Simulation summary

When HIrS2 (Pmn2_1) is calculated with rev-vdW-DF2 (remark: doubtful), the mean electron effective mass is 0.23 m_e.
When Zr5CoPb3 (P63/mcm) is calculated with r2SCAN meta-GGA, the magnetisation is 0.037 T and the spin polarisation at Fermi level is 4 %.
When Y4AsS3 (I4/mmm) is calculated with r2SCAN meta-GGA, the reflectance (450 nm) is 11 %, the reflectance (550 nm) is 29 %, the reflectance (633 nm) is 73 % and the reflectance (650 nm) is 76 %.
When Cd2Hg2RbAs3 (Pmmm) is calculated with r²SCAN+rVV10, the bulk modulus is 33 GPa.